compound; space group; case; method; remark; highest-frequency Γ mode without LO–TO splitting [cm^-1]
MgCdSi2As4; I-4; -2.4% uniaxial strain parallel to [110]; GGA-PBEsol; without LO-TO splitting; 389
ZrMoN; P31m; -; GGA-PBEsol; without LO-TO splitting; 605
ordered CoGa0.5Al0.5; Fm-3m; -; r²SCAN; without LO-TO splitting; 347
AgGaSeS; Cc; -; r²SCAN; without LO-TO splitting; 346